DFT results

PuB6 (space group Pm-3m) was studied in r2SCAN, where its isobaric heat capacity at 300 K equals 96.6 J/(mol K), its specific heat (300 K) equals 0.313 J g⁻¹ K⁻¹ and its molar electronic heat capacity C_e equals 1.4 J/(mol K).
cubic CoSe₂ (space group No. 205) was studied in r2SCAN, where its isobaric heat capacity at 300 K equals 72.0 J/(mol K), its specific heat (300 K) equals 0.332 J g⁻¹ K⁻¹ and its molar electronic heat capacity C_e equals 0.6 J/(mol K). Experiment gives it a heat capacity of 75.6 J/(mol K) (298 K, slightly extrapolated from data up to 282 K, read from graph).
Within r2SCAN, Cr2AlC (space group R3m) is found to have an isobaric heat capacity at 300 K of 80.4 J/(mol K), a specific heat (300 K) of 0.561 J g⁻¹ K⁻¹ and a molar electronic heat capacity C_e of 1.2 J/(mol K). As measured, Cr2AlC (P63/mmc) has a heat capacity of 84 J/(mol K) (ceramic, 298 K).
Co (space group No. 225) was studied in r2SCAN, where its isobaric heat capacity at 300 K equals 23.6 J/(mol K), its specific heat (300 K) equals 0.401 J g⁻¹ K⁻¹ and its molar electronic heat capacity C_e equals 0.5 J/(mol K). Measurements on Co (hexagonal, P63/mmc) find a heat capacity of 24.8 J/(mol K) (293 K).
LaPdIn (space group No. 189) was studied in r2SCAN, where its isobaric heat capacity at 300 K equals 76.8 J/(mol K), its specific heat (300 K) equals 0.213 J g⁻¹ K⁻¹ and its molar electronic heat capacity C_e equals 1.5 J/(mol K).
Within r2SCAN, Zr₅Al₃C (space group No. 193) is found to have an isobaric heat capacity at 300 K of 207.0 J/(mol K), a specific heat (300 K) of 0.376 J g⁻¹ K⁻¹ and a molar electronic heat capacity C_e of 4.5 J/(mol K).
Within r2SCAN, kotulskite (PdTe) (space group P63/mmc) is found to have an isobaric heat capacity at 300 K of 51.2 J/(mol K), a specific heat (300 K) of 0.219 J g⁻¹ K⁻¹ and a molar electronic heat capacity C_e of 0.8 J/(mol K). Experimentally, PdTe (P63/mmc) has a heat capacity of 12.23 cal/(mol K) (298 K).
oP10-CrB₄ was studied in r2SCAN, where its isobaric heat capacity at 300 K equals 70.0 J/(mol K), its specific heat (300 K) equals 0.735 J g⁻¹ K⁻¹ and its molar electronic heat capacity C_e equals 0.5 J/(mol K).
gupeiite (Fe₃Si) was studied in r2SCAN, where its isobaric heat capacity at 300 K equals 94.8 J/(mol K), its specific heat (300 K) equals 0.485 J g⁻¹ K⁻¹ and its molar electronic heat capacity C_e equals 2.0 J/(mol K). Measurements on it find a heat capacity of 23.5 cal/(mol K) (298 K).
Within r2SCAN+rVV10, La₃Te₄ (space group No. 220) is found to have an isobaric heat capacity at 300 K of 179.9 J/(mol K), a specific heat (300 K) of 0.194 J g⁻¹ K⁻¹ and a molar electronic heat capacity C_e of 3.5 J/(mol K).
CoRu₇ (space group No. 187) was studied in r2SCAN, where its isobaric heat capacity at 300 K equals 193.6 J/(mol K), its specific heat (300 K) equals 0.252 J g⁻¹ K⁻¹ and its molar electronic heat capacity C_e equals 5.6 J/(mol K).
CsCl-type RuAl was studied in r2SCAN, where its isobaric heat capacity at 300 K equals 46.0 J/(mol K), its specific heat (300 K) equals 0.359 J g⁻¹ K⁻¹ and its molar electronic heat capacity C_e equals 1.0 J/(mol K).
CoGe₂ (space group No. 64) was studied in r2SCAN, where its isobaric heat capacity at 300 K equals 72.3 J/(mol K), its specific heat (300 K) equals 0.354 J g⁻¹ K⁻¹ and its molar electronic heat capacity C_e equals 0.9 J/(mol K).
α-Zr (space group P63/mmc) was studied in r2SCAN, where its isobaric heat capacity at 300 K equals 24.8 J/(mol K), its specific heat (300 K) equals 0.272 J g⁻¹ K⁻¹ and its molar electronic heat capacity C_e equals 0.6 J/(mol K). In the lab, Zr (P63/mmc) shows a heat capacity of 25.5 J/(mol K) (hexagonal).
MAX-phase Ti₂GaN was studied in r2SCAN, where its isobaric heat capacity at 300 K equals 83.2 J/(mol K), its specific heat (300 K) equals 0.463 J g⁻¹ K⁻¹ and its molar electronic heat capacity C_e equals 1.2 J/(mol K).
C40 TiSi2 (space group P6222) was studied in r2SCAN, where its isobaric heat capacity at 300 K equals 66.3 J/(mol K), its specific heat (300 K) equals 0.638 J g⁻¹ K⁻¹ and its molar electronic heat capacity C_e equals 0.9 J/(mol K). Experimentally, TiSi2 (Fddd) has a heat capacity of 65.49 J/(mol K) (298 K).
B2 FeRh was studied in r2SCAN, where its isobaric heat capacity at 300 K equals 48.4 J/(mol K), its specific heat (300 K) equals 0.305 J g⁻¹ K⁻¹ and its molar electronic heat capacity C_e equals 1.0 J/(mol K).
Within r2SCAN, MnFe₁₅ (space group No. 221) is found to have an isobaric heat capacity at 300 K of 379 J/(mol K), a specific heat (300 K) of 0.424 J g⁻¹ K⁻¹ and a molar electronic heat capacity C_e of 6 J/(mol K).
Within r2SCAN, LaFeGe₃ (space group No. 107) is found to have an isobaric heat capacity at 300 K of 122.0 J/(mol K), a specific heat (300 K) of 0.296 J g⁻¹ K⁻¹ and a molar electronic heat capacity C_e of 1.5 J/(mol K).
Within r2SCAN, ordered Zr₀.₅Ti₀.₅N (space group No. 166) is found to have an isobaric heat capacity at 300 K of 39.8 J/(mol K), a specific heat (300 K) of 0.477 J g⁻¹ K⁻¹ and a molar electronic heat capacity C_e of 0.6 J/(mol K).
Within r2SCAN, D0a Cu₃Al is found to have an isobaric heat capacity at 300 K of 96.0 J/(mol K), a specific heat (300 K) of 0.441 J g⁻¹ K⁻¹ and a molar electronic heat capacity C_e of 0.8 J/(mol K). Measurements on Cu3Al (phase not stated) find a heat capacity of 97.24 J/(mol K) (290 to 373 K, mean over 17-100 C).
NiCu₃ (space group No. 65) was studied in r2SCAN, where its isobaric heat capacity at 300 K equals 96.8 J/(mol K), its specific heat (300 K) equals 0.389 J g⁻¹ K⁻¹ and its molar electronic heat capacity C_e equals 1.6 J/(mol K).
Ta₆Ni₁₆Si₇ (space group No. 225) was studied in r2SCAN, where its isobaric heat capacity at 300 K equals 664 J/(mol K), its specific heat (300 K) equals 0.299 J g⁻¹ K⁻¹ and its molar electronic heat capacity C_e equals 12 J/(mol K).
Within r2SCAN, ZrGeSb (space group No. 129) is found to have an isobaric heat capacity at 300 K of 73.5 J/(mol K), a specific heat (300 K) of 0.257 J g⁻¹ K⁻¹ and a molar electronic heat capacity C_e of 0.6 J/(mol K).